Simulation summary

Cu2BeBr4 (space group I-42m)
functional: r2SCAN meta-GGA
energy above the convex hull: 28 meV atom⁻¹
cohesive energy (E_coh): 3.10 eV/atom
mass per unit volume: 4.54 g cm⁻³

BiAs3Se6 (space group P21/m)
functional: r2SCAN+rVV10
energy above the convex hull: 34 meV atom⁻¹
cohesive energy (E_coh): 2.97 eV/atom
mass per unit volume: 5.86 g cm⁻³
formation energy with SOC: -0.152 eV/atom

CsNbSe3 (space group Cmc21)
functional: r2SCAN+rVV10
energy above the convex hull: 0.0 meV atom⁻¹
cohesive energy (E_coh): 4.30 eV/atom
mass per unit volume: 5.09 g cm⁻³

In2SnS4 (space group Pnma)
functional: r2SCAN meta-GGA
energy above the convex hull: 22 meV atom⁻¹
cohesive energy (E_coh): 3.50 eV/atom
mass per unit volume: 4.86 g cm⁻³
formation energy with SOC: -0.661 eV/atom
expt.: In11Sn5.5S22 (alloy): density 4.98 g/cm³ (single crystal, experimental density)